Calculated properties

We ran DFT (r2SCAN) on Sr₃Na₂ (P6₃/mmc) and found that its formation enthalpy is 0.0 eV/atom.